MgPd$_{3}$Cu$_{2}$ (space group P-3m1)
functional: PET-OMAD-S (machine-learned potential)
lowest optical phonon at the zone centre (negative if imaginary): 93.15 cm⁻¹

Ti$_{3}$CoPt$_{2}$ (space group P4/mmm)
functional: r2SCAN meta-GGA
nearest neighbours (Ti–Co): 2.56 Å
nearest neighbours (Ti–Pt): 2.73 Å

Zr$_{2}$WO$_{4}$(PO$_{4}$)$_{2}$ (space group Pbcn)
functional: HSE06 hybrid DFT
theoretical least direct gap: 5.30 eV
theoretical band gap with spin-orbit coupling: 5.28 eV
theoretical least direct gap with spin-orbit coupling: 5.29 eV

Ag$_{3}$PSe$_{4}$ (space group Pmn2$_{1}$), +1.5% equibiaxial strain in (001)
functional: PET-OMat-S+D3(BJ) (machine-learned potential)
volume: 24 Å³/atom

Li4Ba3Sn8 (space group C2/m)
functional: r2SCAN + spin-orbit coupling
remark: The undoped crystal's own electrons and holes change the coefficient by 10 μV/K or more up to 10²⁰ per cm³ at 300 K, up to 10²¹ at 600 K and up to 10²¹ at 900 K, and the second set's often at heavier doping and lower temperature too. Those values, of which some even have their sign reversed, hang on the overlap, and on giving electrons and holes the same relaxation time. r2SCAN can close a real gap. HSE06 gives these bands no gap
undoped Seebeck coefficient (third, 300 K): -10 μV/K
undoped Seebeck coefficient (third, 600 K): 0 μV/K
undoped Seebeck coefficient (third, 900 K): 17 μV/K

LaGa$_{2}$ (space group P6/mmm), neutral $\mathrm{V_{La}}$, lanthanum chemical potential at its upper limit
functional: r2SCAN meta-GGA
unrelaxed formation energy: 4.33 eV

α-quartz SiO2 (space group P3221), Si vacancy
functional: HSE06 hybrid DFT
remark: v_Si(-4) may not be converged; shallow levels aren't counted
lowest stable charge: -4 e

AlN, $\mathrm{C_{N}}$-$\mathrm{V_{Al}}$ associate
functional: r2SCAN meta-GGA
remark: C_N–v_Al can rearrange into a lower defect; v_Al can rearrange into a lower defect
binding energy (positive if they attract) (C_N(-1) + v_Al(-1) → C_N–v_Al(-2)): 0.55 eV
binding energy (positive if they attract) (C_N(-1) + v_Al(-2) → C_N–v_Al(-3)): -0.16 eV